* LiFeAs (space group P4/nmm, #129): DFT-PBE cell volume V 88.08 Å³, number of atoms in the cell 6